Simulation summary

[AM05] W-Rh compound WRh2 (Cmcm, no. 63): cell volume (12 atoms) = 168.6 Å³